First-principles data

* NbMo2Se2Te4 [P3m1]: rVV10 unit-cell volume 232.9 Å³, number of formula units Z 1
* monoclinic Mg2Zn5S5Se2 [Cm, monoclinic]: PET-OMat-S (machine-learned potential) unit-cell volume (Z = 2) 615.0 Å³, volume per atom 21.96 Å³
* cubic PdSi2 [Fm-3m, cubic]: OFR2 unit-cell volume 190.9 Å³, number of atoms in the cell 12, volume per atom 15.91 Å³
* VCr3 [Fm-3m]: LAK unit-cell volume (16 atoms) 194.9 Å³
* CsRbF2 [P4/mmm]: PBEsol unit-cell volume 97.83 Å³, number of formula units Z 1
* NiAs-type NiBi [P63/mmc]: PBEsol unit-cell volume 75.44 Å³, number of formula units Z 2
* tetragonal IrCoNi2Si8 [P4mm, tetragonal]: PBE unit-cell volume (Z = 1) 165.2 Å³, volume per atom 13.77 Å³
* cubic CaLaAuZn [F-43m, cubic]: SCAN+rVV10 unit-cell volume (16 atoms) 392.6 Å³, volume per atom 24.54 Å³
* rhombohedral Na2Li2CaBi2 [R-3m, rhombohedral]: PBEsol unit-cell volume (hexagonal axes, Z = 3) 547.2 Å³
* hcp zinc: PET-OMat-S (machine-learned potential) unit-cell volume 30.13 Å³, number of atoms in the cell 2
* triclinic Cs2RbPa3S8 [P1, triclinic]: r2SCAN+rVV10 unit-cell volume 481.0 Å³, number of atoms in the cell 14
* orthorhombic Ag2Cu2OS [Cmm2, orthorhombic]: SevenNet-l3i5 (machine-learned potential) (remark: doubtful: it relaxed to a cell whose proportions differ from the given one's by over 8%) unit-cell volume 220.2 Å³, number of formula units Z 2
* SrCa2Rh3O8 [R3m]: r2SCAN unit-cell volume (hexagonal axes, Z = 3) 564.5 Å³
* rhombohedral CdAlSbSe [R3m, rhombohedral]: r2SCAN+rVV10 unit-cell volume (hexagonal axes, 12 atoms) 343.6 Å³
* monoclinic Li2HgSiS3Se [Cm, monoclinic]: LDA unit-cell volume (16 atoms) 321.9 Å³
* tetragonal TiCo4Zn3 [I4/mmm, tetragonal]: r2SCAN unit-cell volume (Z = 2) 193.6 Å³